- TaOI$_2$ [C2/m], temperature: 300, mass of: I, mass: 79.9: Boltzmann equation in r2SCAN+rVV10, with I's mass set to 79.9 share of the lattice thermal conductivity that is tunnelling between modes at 300 K by the Boltzmann equation in r2SCAN, with one element's mass changed 1 %, share of the heat-carrying phonons' scattering that is by four-phonon collisions at 300 K by the Boltzmann equation in r2SCAN, with one element's mass changed 9 %, free path beyond which half of the heat is carried at 300 K by the Boltzmann equation in r2SCAN, with one element's mass changed 38.8 nm